When monoclinic Li<sub>3</sub>OsO<sub>4</sub> (P2/c) is calculated with r2SCAN meta-GGA, the m<sub>h</sub>* (14° from a*) is 7.7 mₑ, the m<sub>h</sub>* (14° from c) is 10 mₑ and the hole effective mass along the b axis is 22 mₑ.
We ran r2SCAN with spin–orbit coupling on tetragonal NaZnP (P4/nmm) (remark: The undoped crystal's own electrons and holes change the coefficient by 10 μV/K or more up to 10¹⁸ per cm³ at 900 K, and the second set's often at heavier doping and lower temperature too. Those values hang on the gap, and on giving electrons and holes the same relaxation time. r2SCAN usually makes a gap too narrow. HSE06 gives these bands a gap of 1.75 eV) and found that its thermoelectric power of the undoped crystal at 600 K with density-of-states scattering is -921 μV/K and its thermoelectric power of the undoped crystal at 900 K with density-of-states scattering is -630 μV/K.
We ran r2SCAN meta-GGA on tetragonal MgNi<sub>5</sub>Sb (P4/mmm) and found that its magnitude of the Sb quadrupole coupling constant is 79.3 MHz and its highest zero-field quadrupole resonance frequency of the Sb nuclei is 23.8 MHz.
When orthorhombic Ti<sub>3</sub>Ru<sub>4</sub>Sn (Pmmm) is calculated with r2SCAN meta-GGA, the interband ε<sub>2</sub> at 3 eV is 29 and the interband ε<sub>2</sub> at 5 eV is 12.